DFT results

## trigonal Cs2NiO6Pu (space group P-3m1, No. 164)
r2SCAN+U results
net magnetization: 0.00 μ_B/atom

## tetragonal Ba3IrO7 (space group P4/mbm, No. 127)
r2SCAN results
net magnetization: 0.09 μ_B/atom

## tetragonal vanadium(II) oxide (space group P4/nmm, No. 129), (001) surface, 4.5 Å thick film
PBEsol+U results
net magnetization: 1.46 μ_B/atom

## Zr4Cr4Si7 (space group I4/mmm)
r2SCAN results
net magnetization: 0.00 μ_B/atom

## monoclinic CeO8PaV2 (space group C2, No. 5)
r2SCAN+U results
net magnetization: 0.25 μ_B/atom

## monoclinic Mo2Te6V (space group C2/m, No. 12)
r2SCAN+rVV10 results
net magnetization: 0.22 μ_B/atom

## Cr4Co2CAs (space group P-3m1), on the lattice of Cr4Zn2CAs
HSE06 results
net magnetization: 2.41 μ_B/atom

## orthorhombic Co2Cu4MnPt (space group Fmm2, No. 42)
r2SCAN results
net magnetization: 1.00 μ_B/atom

## tetragonal BaHfN2 (space group P4/nmm, No. 129)
PBEsol results
net magnetization: 0.00 μ_B/atom

## cubic cobalt disulphide (space group Pa-3, No. 205)
r2SCAN results
net magnetization: 0.33 μ_B/atom
experimental value: saturation moment per atom = 0.3 μB (pyrite)

## tetragonal CoFeIr2Mg2Ta2 (space group P-4m2, No. 115)
r2SCAN results
net magnetization: 0.01 μ_B/atom

## monoclinic Mo2PtTe8V (space group P2/m, No. 10)
optB88-vdW results
net magnetization: 0.13 μ_B/atom